DFT results

Calculations on Fr2AmBr4 (space group I4/mmm) with r2SCAN+rVV10 yield a mean atoms-in-molecules (AIM) basin volume for Fr of 46.8 Å3, a mean atoms-in-molecules (AIM) basin volume for Am of 23.0 Å3 and a mean atoms-in-molecules (AIM) basin volume for Br of 43.7 Å3.

With r2SCAN+rVV10, we obtain for YAg3Cl6 (space group R-3) a mean atoms-in-molecules (AIM) basin volume for Ag of 19.7 Å3, a mean atoms-in-molecules (AIM) basin volume for Y of 13.8 Å3 and a mean atoms-in-molecules (AIM) basin volume for Cl of 28.7 Å3.